{"formula": "Ni3Cu2Na5O10", "sg": "#2", "xc": "r²SCAN+U", "conventional cell volume [Å³]": 197.8, "number of atoms in the cell": 20, "volume per atom [Å³]": 9.890}
{"formula": "Ca2C2Te", "sg": "#12", "xc": "DFT-r2SCAN", "unit-cell volume [Å³]": 224.5, "number of atoms in the cell": 10}
{"formula": "MoTiLi2O6", "sg": "#146", "xc": "DFT-PBEsol", "unit cell volume (hexagonal axes) [Å³]": 299.1, "number of atoms in the cell": 30, "volume per atom [Å³]": 9.968}
{"formula": "InSn", "sg": "R-3m", "xc": "MACE-MPA-0 (machine-learned potential)", "conventional cell volume (hexagonal axes) [Å³]": 164.2, "number of atoms in the cell": 6}
{"formula": "Ca4GeS5", "sg": "#79", "xc": "PET-OMAD-S (machine-learned potential)", "cell volume (Z = 2) [Å³]": 439.5}
{"formula": "PtK2C2", "sg": "#164", "xc": "DFT-PBE", "unit cell volume [Å³]": 122.7, "number of atoms in the cell": 5}
{"formula": "trigonal Se", "sg": "P3221", "xc": "DFT (LDA)", "remark": "doubtful: it relaxed to a cell whose proportions differ from the given one's by over 8%", "volume of the conventional unit cell [Å³]": 68.75, "number of atoms in the cell": 3}
{"formula": "CrMnY4Mg2B2", "sg": "#139", "xc": "DFT-r2SCAN", "unit-cell volume [Å³]": 443.8, "number of formula units Z": 2}
{"formula": "HgAsOSe", "sg": "#5", "xc": "WC", "unit cell volume [Å³]": 318.8, "number of atoms in the cell": 16}
{"formula": "CrFCl2", "sg": "Immm", "xc": "rev-vdW-DF2", "unit-cell volume (Z = 2) [Å³]": 149.7, "volume per atom [Å³]": 18.72}
{"formula": "Rh4Sb3AsSe4", "sg": "#146", "xc": "SevenNet-l3i5+D3(BJ) (machine-learned potential)", "cell volume V (hexagonal axes, 36 atoms) [Å³]": 689.2}
{"formula": "Nb16Bi15ErO64", "sg": "#1", "xc": "DFT-r2SCAN", "cell volume [Å³]": 1310, "number of formula units Z": 1}
{"formula": "BiZn2Na2As", "sg": "#115", "xc": "MS1", "unit-cell volume (6 atoms) [Å³]": 141.6, "volume per atom [Å³]": 23.60}
{"formula": "Pb12S10TeSe", "sg": "C2/m", "xc": "DFT-PBE", "unit cell volume (48 atoms) [Å³]": 1343}
{"formula": "SnGeSe2", "sg": "P4/mmm", "xc": "DFT-PBEsol", "unit cell volume [Å³]": 95.96, "number of formula units Z": 1}
{"formula": "Zn4Ru2Y3", "sg": "#12", "xc": "DFT-r2SCAN", "unit cell volume (Z = 2) [Å³]": 349.6, "volume per atom [Å³]": 19.42}
{"formula": "MgCdWGeO6", "sg": "R3", "xc": "DFT-r2SCAN", "volume of the conventional unit cell (hexagonal axes) [Å³]": 372.5, "number of formula units Z": 3, "volume per atom [Å³]": 12.42}
{"formula": "URb3Cl7", "sg": "#8", "xc": "r²SCAN+U", "cell volume V (22 atoms) [Å³]": 761.4}
{"formula": "Bi2Mg2LiCs", "sg": "#129", "xc": "HSEsol", "unit cell volume [Å³]": 373.9, "number of formula units Z": 2}
{"formula": "SnSi3", "sg": "#115", "xc": "DFT-r2SCAN", "cell volume [Å³]": 93.54, "number of atoms in the cell": 4}
{"formula": "SnCuBa", "sg": "#12", "xc": "optPBE-vdW", "unit-cell volume [Å³]": 362.7, "number of atoms in the cell": 12}
{"formula": "CoVTe4", "sg": "P-6m2", "xc": "rev-vdW-DF2", "cell volume (6 atoms) [Å³]": 145.0}
{"formula": "LiLuTe2", "sg": "P63mc", "xc": "r²SCAN+rVV10", "unit cell volume [Å³]": 219.9, "number of formula units Z": 2}
{"formula": "AlGaScN3", "sg": "#44", "xc": "RPBE", "volume of the unit cell [Å³]": 122.7, "number of formula units Z": 2, "volume per atom [Å³]": 10.23}